{"compound": "PtCu3", "space_group": "Pm-3m", "method": "r2SCANh", "volume of the unit cell (Z = 1) [Å³]": 50.00, "volume per atom [Å³]": 12.50}
{"compound": "silver antimony disulfide", "space_group": "P2_1/c", "method": "DFT-r2SCAN", "volume of the unit cell [Å³]": 375.0, "number of atoms in the cell": 16}